formula  space group  system  measured  functional  remark  result
film of I23 Bi₁₂GeO₂₀(100) on P6₃mc BeO(11-20)  -  -  -  r2SCAN+rVV10  -  closest atomic contact across the interface 1.63 angstrom
NbO₈ScSi₂  I-4m2  -  -  r2SCAN shifted to the HSE06 gap  -  energy at which direct absorption first reaches 1 per micrometre 4.74 eV; calculated absorption edge offset above Eg 0.25 eV; energy at which direct absorption first reaches 10 per micrometre 5.02 eV; α at 589 nm (direct transitions only) 0.00 per μm; ideal solar cell efficiency for a 0.5 μm thick absorber with direct absorption only 0.0 %
SSeSr₂  R-3m  -  -  revPBE0  -  calculated min. direct gap 4.561 eV
Y3AuS6  P-1  at 300 K  -  DFT-r2SCAN  -  median free path of the heat carriers 52 nm; thermal-conductivity-weighted median phonon group velocity 2.3 km s⁻¹; median heat-carrier lifetime 19 ps
film of R-3m Al₄C₃(0001) on C2/m NiPS₃(001)  -  -  -  r2SCAN+rVV10  -  work per unit area to separate the interface into two free surfaces 0.572 J/m^2; closest atomic contact across the interface 2.74 angstrom; interface dipole Δ -0.565 eV
AlBi₅Hg₂  Cm  on the lattice of Hg2InBi5  -  BEEF-vdW  -  calculated energy gap 0.0 eV
F₄NiRh  P-1  -  -  r2SCAN+U  -  asymptotic Curie temperature -10 K
Sm2Mn3Sb4S12  C2/m  -  optical gap 1.5 eV  DFT-HSE06  4f levels left out  calculated minimum vertical gap between the valence and conduction bands 2.06 eV
GaSe₄Y₅  I4/m  -  -  DFT-r2SCAN  -  ε2^inter(3 eV) 6.4; ε2^inter(5 eV) 5.8
Ba₄BiOP  I4mm  +1.5% shear strain between [100] and [001]  -  DFT-HSE06  -  lowest zone-centre optic mode frequency (negative when imaginary) 32.49 cm-1
C₁₀H₁₂AgN₇O₃  P-1  -  -  r2SCAN+rVV10  -  N–H nearest-neighbor distance 1.01 angstrom; C–H nearest-neighbor distance 1.08 angstrom; O–N nearest-neighbor distance 1.24 angstrom; C–N nearest-neighbor distance 1.33 angstrom; Ag–N nearest-neighbor distance 2.16 angstrom
Y2SiMoO8  I-4  +2.4% biaxial strain in the (001) plane  -  DFT-r2SCAN  -  unit-cell edge length a 5.153 angstrom; c-axis lattice parameter 10.80 angstrom; crystallographic density Dx 4.979 g/cm3; ⟨dNN⟩ 1.829 angstrom; shortest Mo nearest-neighbour distance 1.784 angstrom; distance from molybdenum to the furthest atom in its first coordination sphere 1.784 angstrom